DFT results

Compound & Space group & Functional & √⟨u²⟩ per Cartesian component for Cd at 0 K [Å] & √⟨u²⟩ per Cartesian component for In at 0 K [Å] & √⟨u²⟩ per Cartesian component for Te at 0 K [Å] \\
\hline
defect chalcopyrite cadmium indium telluride & #82 & r2SCAN+rVV10 & 0.048 & 0.044 & 0.043 \\